First-principles data

cubic elpasolite Cs$_{2}$KMnF$_{6}$ by RPBE → unit cell volume (40 atoms) 850.4 Å³, volume per atom 21.26 Å³
hexagonal PdAg$_{3}$ [P6$_{3}$/mmc, hexagonal] by PET-OMAD-S (machine-learned potential) → volume of the conventional unit cell (8 atoms) 128.4 Å³
Bi2RuTe4 [R-3m] by r²SCAN+rVV10 → unit-cell volume (hexagonal axes, 21 atoms) 626.6 Å³
monoclinic HfTi$_{2}$Te$_{2}$Se$_{4}$ [C2/c, monoclinic] by rev-vdW-DF2 → cell volume V (Z = 4) 880.9 Å³
orthorhombic Zr$_{2}$TaVGe$_{2}$ [Immm, orthorhombic] by HSE → cell volume (12 atoms) 210.8 Å³, volume per atom 17.57 Å³
tetragonal CaAu$_{2}$Si$_{2}$ [I4/mmm, tetragonal] by r²SCAN+rVV10 → unit cell volume 186.6 Å³, number of atoms in the cell 10
YNiSb [F-43m] by LDA → conventional cell volume 239.1 Å³, number of atoms in the cell 12
TiTaZn4 [P4/mmm] by rev-vdW-DF2 → cell volume (6 atoms) 90.21 Å³
trigonal NbWHfC$_{3}$ [P3m1, trigonal] by r²SCAN → volume of the conventional unit cell 84.94 Å³, number of atoms in the cell 6
trigonal PtZrSnSe$_{6}$ [P$\bar{3}$1m, trigonal] by rev-vdW-DF2 → conventional cell volume (18 atoms) 434.2 Å³, volume per atom 24.12 Å³
monoclinic AlSb$_{2}$S$_{4}$Cl [C2/m, monoclinic] by r²SCAN+rVV10 → unit cell volume (16 atoms) 352.5 Å³
triclinic Y$_{3}$BiO$_{6}$ [P1, triclinic] by r²SCAN+rVV10 → unit cell volume 1231 Å³, number of formula units Z 8
ordered In0.25Ga0.25Al0.5N [P3m1, #156] by MACE-MPA-0 (machine-learned potential) → unit cell volume (8 atoms) 97.13 Å³
orthorhombic dicopper tin trisulfide [Imm2, orthorhombic] by LDA → unit cell volume 228.2 Å³, number of atoms in the cell 12, volume per atom 19.02 Å³
monoclinic FrB$_{3}$O$_{5}$ [C2/c, monoclinic] by r²SCAN → unit cell volume 871.9 Å³, number of atoms in the cell 72
trigonal Ta$_{3}$Si$_{3}$CGe$_{5}$ [P3m1, trigonal] by GGA-PBEsol → conventional cell volume (12 atoms) 235.0 Å³